{"formula": "Ce6Mg23P", "sg": "Fm-3m", "xc": "r²SCAN", "energy above hull (E_hull) [meV atom⁻¹]": 0.0, "cohesive energy [eV per atom]": 2.42, "density of states at the Fermi energy [per eV per atom]": 0.60, "Sommerfeld parameter γ from the bare DOS at E_F [mJ/(mol K²)]": 42.6, "theoretical density [g/cc]": 3.09}
{"formula": "La2GaAlBr2", "sg": "P3m1", "xc": "r2SCAN+rVV10", "energy above hull (E_hull) [meV atom⁻¹]": 0.0, "cohesive energy [eV per atom]": 4.46, "density of states at the Fermi energy [per eV per atom]": 0.38, "Sommerfeld parameter γ from the bare DOS at E_F [mJ/(mol K²)]": 5.46, "theoretical density [g/cc]": 4.99}